Calculated properties

orthorhombic Ni₄AlGe (space group Pmc2₁) was studied in r2SCAN, where its distance between the nearest nickel and germanium atoms equals 2.35 angstrom and its distance between the nearest nickel and aluminum atoms equals 2.39 angstrom. Within r2SCAN, rhombohedral ScHfPSe (space group R3m) is found to have a distance between the nearest hafnium and phosphorus atoms of 2.54 angstrom, a distance between the nearest scandium and phosphorus atoms of 2.57 angstrom and a distance between the nearest hafnium and selenium atoms of 2.79 angstrom.